formula  space group  functional  result
P2MnFeO6  R3m  GGA-PBEsol  unit cell volume (hexagonal axes, 30 atoms) 418.9 Å³
Cl2 La1 Se2  C2/m, no. 12  HSE06+D3(BJ)  unit-cell volume 564.4 Å³; number of formula units Z 4
I2 Mg2 Se1  P-3m1, no. 164  PET-OMAD-S+D3(BJ) (machine-learned potential)  unit cell volume 129.6 Å³; number of formula units Z 1
As1 P3 Se2 Te4  Cm, no. 8  PET-OMAD-S+D3(BJ) (machine-learned potential)  conventional cell volume 450.0 Å³; number of formula units Z 2
Al1 B1 N2  P-4m2, no. 115  PET-MAD-S 1.6 (machine-learned potential)  volume of the unit cell (4 atoms) 32.14 Å³; volume per atom 8.036 Å³
SiTe  Cmc21  rVV10  unit cell volume (8 atoms) 234.1 Å³
Hg3 S4 Zn1  P-43m, no. 215  vdW-DF3-opt1  unit-cell volume 192.4 Å³; number of formula units Z 1
F14 Ge1 Si1 Tl6  Cmmm, no. 65  GGA-PBEsol  cell volume (44 atoms) 732.0 Å³